DFT results

tetragonal Y4InS3 [I4/mmm, No. 139] was studied in HSEsol, where its cell volume (16 atoms) equals 362.2 Å³.
CdPbSnS3 [Pmn21] was studied in PET-MAD-S 1.6 (machine-learned potential), where its cell volume (Z = 2) equals 291.2 Å³ and its volume per atom equals 24.27 Å³.
Within r2SCAN, monoclinic CsSeO2Cl [P2_1/m, No. 11] is found to have a cell volume (Z = 2) of 268.5 Å³ and a volume per atom of 26.85 Å³.
Within r2SCAN+U, triclinic Cu2Fe3V(PO4)6 [P1, No. 1] is found to have a cell volume of 429.1 Å³, a number of formula units Z of 1 and a volume per atom of 11.92 Å³.
Within PET-OMat-S (machine-learned potential), orthorhombic ZrTiSi2 [Pmn2_1, No. 31] is found to have a cell volume of 131.0 Å³ and a number of formula units Z of 2.
orthorhombic CsBeF3 [Pnma, No. 62] was studied in PBE, where its cell volume equals 393.0 Å³ and its number of formula units Z equals 4.
Within PBEsol, orthorhombic Rh3CuZn4 [Cmcm, No. 63] is found to have a cell volume (Z = 4) of 415.7 Å³.
triclinic C8H10ClN3O [P-1, No. 2] was studied in PET-OMAD-S+D3(BJ) (machine-learned potential) (remark: doubtful: it relaxed to a cell whose proportions differ from the given one's by over 8%), where its cell volume equals 441.6 Å³ and its number of atoms in the cell equals 46.